SC16 GaAs | LDA | unit cell volume (Z = 8): 327.1 Å³
alpha-VIr in Cmmm, No. 65 | GGA-PBEsol | volume of the conventional unit cell (Z = 4): 106.9 Å³
Pb2U3Se8 in C2/m | r²SCAN+rVV10 | volume of the conventional unit cell (Z = 2): 831.7 Å³ | volume per atom: 31.99 Å³
B20 RuGe | r²SCANh | conventional cell volume (Z = 4): 113.0 Å³ | volume per atom: 14.12 Å³